VWMoSi6 (#42)
functional: PBEsol+DMFT
largest local d moment surviving at long times in the paramagnet: 0.223 Bohr magnetons
maximum equal-time d-shell moment: 1.805 Bohr magnetons
quasiparticle mass enhancement: 1.152

ferroelectric orthorhombic HfO2, strontium–silicon complex (Sr_Hf–Si_Hf)
functional: DFT-HSE06
remark: the host may rearrange around Si_Hf–Sr_Hf(0)
total magnetic moment in charge state 0: 0 Bohr magnetons

ordered Sr0.25Ca0.75PdP (#25)
functional: WC
remark: doubtful: it includes the strain energy of another functional's geometry
energy relative to the composition-weighted average of CaPdP and SrPdP in their Pmc21 forms: 8.202 meV atom⁻¹

Ho3ScO6 (R-3)
functional: DFT-r2SCAN
maximum polar LO phonon wavenumber: 647 cm⁻¹